Br6MnTa [Pnnm]
functional: r2SCAN+U+rVV10
theoretical band gap: 0.45 eV

F6GaNi [R-3]
functional: r2SCAN+U
density: 4.42 g/cm³

ThPaSbTe [F-43m]
functional: r2SCAN+rVV10
formation energy: -0.92 eV/atom

K2Pt3 [P63/mmc]
functional: r2SCAN+rVV10
largest atomic moment: 0.31 μB
magnetisation: 0.00 T
size of the spin polarisation at Fermi level: 0.0 %
lead of parallel spins over the best other order: -1 meV per magnetic atom

BiCl6Cs2K [P21/c]
functional: r2SCAN+rVV10
density: 3.49 g/cm³
energy above competing phases: 7 meV/atom
cohesive energy: 3.24 eV/atom

arsenolamprite (As), 2D sheet, 5L
functional: rev-vdW-DF2
remark: doubtful: the k-mesh, or the interpolation on it, may be too coarse
cleavage energy: 0.51 J/m2

Ir4LaY [F-43m]
functional: DFT (r2SCAN)
density: 14.92 g/cm³
cohesive energy: 6.89 eV/atom
states at Fermi level: 0.40 per eV per atom

MoNb [Cmmm]
functional: PW91
density of states within about 0.2 eV of the Fermi level: 0.608 states/eV per atom
mean Fermi velocity: 7.888 10⁵ m/s